{"compound": "Cu6CrO8", "space_group": "Fm-3m", "method": "Boltzmann equation in r2SCAN+U", "coherence fraction κC/κL at 300 K (r2SCAN+U, BTE) [%]": 2.60, "mean phonon Γ/ω at 300 K (r2SCAN+U BTE) [%]": 1.36}